With r2SCAN, we obtain for Cd1 Mg1 Se1 Te1 (space group R3m, no. 160) a magnetic moment per formula unit of 0.00 μB. Calculations on Lu3 Se4 (space group C2/m, no. 12) with r2SCAN+rVV10 yield a net moment per formula unit of 0.00 μB. Calculations on B2 Mn3 U1 (space group P6/mmm, no. 191) with r2SCAN yield a M<sub>tot</sub> of 3.74 μB per formula unit. Calculations on Fe1 Na1 O7 V2 (space group C2, no. 5) with r2SCAN+U yield a total spin moment of 0.00 μB per formula unit. With r2SCAN, we obtain for C3 Ga2 Hf5 (space group R-3m, no. 166) a total magnetic moment of 0.00 μB per formula unit. Calculations on P1 Rb1 Zn1 (space group P6<sub>3</sub>/mmc, no. 194) with r2SCAN+rVV10 yield a magnetic moment of 0.00 μB/formula unit. Calculations on Ge1 Mg1 Ni1 (space group P4/nmm, no. 129) with r2SCAN yield a total spin moment of 0.00 μB per formula unit. With r2SCANh, we obtain for Ba31 K1 N32 P1 Ti7 (space group P1, no. 1) a net moment of 0.00 μB/formula unit. Calculations on Ge6 La2 Y1 (space group Pmm2, no. 25) with r2SCAN yield a magnetic moment per formula unit of 0.00 μB. With HSE06, we obtain for double perovskite Sr<sub>2</sub>SmBiO<sub>6</sub> (remark: 4f moments left out) a magnetic moment per formula unit of 0.00 μB. Calculations on NbNi3Se5 (space group P21/m) with r2SCAN+rVV10 yield a net magnetic moment per f.u. of 0.42 μ_B. Calculations on Ga1 H1 Sn1 Sr1 (space group P3m1, no. 156) with r2SCANh yield a magnetic moment per formula unit of 0.00 μB. With r2SCAN, we obtain for Ag7 Nb8 O24 (space group Pm, no. 6) (remark: the magnetic order is undecided) a net magnetic moment per f.u. of 1.00 μ_B. Calculations on C1 Se2 (space group Cmce, no. 64) with optB86b-vdW yield a total magnetic moment of 0.00 μB per formula unit. With r2SCAN, we obtain for Na2 S1 (space group P2<sub>1</sub>/m, no. 11) a magnetic moment per formula unit of 0.00 μB. With r2SCAN, we obtain for Zr4TiC5 (space group C2/m) a magnetic moment of 0.00 μB per formula unit. With PBEsol, we obtain for Hg1 Mn1 Ni6 (space group P4/mmm, no. 123) (remark: another spin order may be lower) a magnetic moment per formula unit of 5.60 μB. Calculations on NbS2 (space group Ama2) with r2SCAN+rVV10 (remark: the magnetic order is undecided) yield a magnetic moment per formula unit of 0.00 μB. With HSE06, we obtain for Ca4 O6 Ru1 (space group R-3c, no. 167) (remark: other calculations of this phase find no net moment) a net magnetic moment per f.u. of 2.00 μ_B. Calculations on Cu1 Ga1 Mn1 S2 Se1 (space group P1, no. 1) with N12 (remark: not the ground state) yield a total magnetic moment of 4.99 μB/formula unit. Calculations on Bi2 U1 (space group P4/nmm, no. 129) with TASK (remark: not the ground state) yield a magnetic moment per formula unit of 2.22 μB. Calculations on CoRh7 (space group Fm-3m) with LDA (remark: not the ground state) yield a magnetic moment of 0.00 μB/formula unit. Calculations on Ga4 La3 Na1 (space group Pmmn, no. 59) with r2SCAN+rVV10 yield a magnetic moment of 0.00 μB/formula unit. Calculations on B2 O6 Sn1 Zn1 (space group R-3, no. 148) with HSE06 yield a magnetic moment of 0.00 μB/formula unit.